Calculations on IrSn (P2_1/c) with DFT (r2SCAN) (remark: doubtful: the average over energy may be far from the value at the Fermi level itself, and can even change the other way) yield a DOS within ~0.4 eV of EF of 0.207 states/eV per atom.
Calculations on a neutral Zn-on-Si antisite (5-fold site) in CaZn4Si3 (P4/mmm) (32-atom cell) with DFT-LDA yield a DOS within ~0.4 eV of EF of 0.226 states/eV per atom.